DFT results

| Compound | Symmetry | Method | Result |
|---|---|---|---|
| NaRh2GaP | Cmcm | r2SCAN+rVV10 | crystallographic density Dx 6.71 g/cm3; ΔE vs. competing phases 37 meV atom⁻¹; energy of cohesion 4.55 eV atom⁻¹; N(EF) 0.32 per eV per atom |
| Ga₂AcSr₂N₃ | I4/mmm | r2SCAN meta-GGA | crystallographic density Dx 6.27 g/cm3; energy of cohesion 4.25 eV atom⁻¹; N(EF) 0.25 per eV per atom |